Computed values

V<sub>2</sub>MoRu (No. 225) by PET-OMAD-S (machine-learned potential) => formation enthalpy -0.27 eV/atom
rocksalt VC by r2SCAN => formation enthalpy -0.50 eV/atom; vs observed: formation enthalpy -100.83 kJ/mol (298 K)
Mn<sub>2</sub>CrIr<sub>2</sub>CuGa<sub>2</sub> (No. 115) by PBEsol (remark: doubtful) => formation enthalpy -0.20 eV/atom
MnFe<sub>2</sub>Pd<sub>2</sub>Ni<sub>7</sub> (No. 25) by rMS-RPBEl (remark: doubtful: it includes the strain energy of another functional's geometry) => formation enthalpy -0.14 eV/atom
Ba<sub>2</sub>AgAuAs<sub>2</sub> (No. 187) by r2SCAN+SOC (remark: doubtful: it includes the strain energy of another functional's geometry) => formation enthalpy -1.02 eV/atom
Y<sub>2</sub>CoIr<sub>3</sub>Ga<sub>4</sub> (No. 115) by r2SCAN => formation enthalpy -0.69 eV/atom
BaScPd2 (Pmmn) by r2SCAN+rVV10 => formation enthalpy -0.61 eV/atom
NbVAu<sub>8</sub>Ag<sub>2</sub> (No. 123) by PET-OMat-S (machine-learned potential) => formation enthalpy -0.07 eV/atom
Nb2CN (Imm2) by SOGGA => formation enthalpy -0.83 eV/atom
ScMg<sub>8</sub>Au<sub>6</sub> (No. 148) by r2SCAN => formation enthalpy -0.56 eV/atom
Ba2Y2O5 (Pbam) by r2SCAN => formation enthalpy -3.35 eV/atom
RaHg<sub>4</sub> (No. 139) by r2SCAN => formation enthalpy -0.40 eV/atom
La<sub>2</sub>CoSe (No. 63) by r2SCAN+rVV10 => formation enthalpy -1.07 eV/atom
SrLa<sub>2</sub>ZrO<sub>6</sub> (No. 148) by LAK (remark: doubtful: it includes the strain energy of another functional's geometry) => formation enthalpy -3.64 eV/atom
In<sub>3</sub>Al<sub>3</sub>PSb<sub>5</sub> (No. 25) by MS-PBEl (remark: doubtful: it includes the strain energy of another functional's geometry) => formation enthalpy 0.08 eV/atom
Pd<sub>5</sub>GaP (No. 123) by MACE-MPA-0 (machine-learned potential) => formation enthalpy -0.56 eV/atom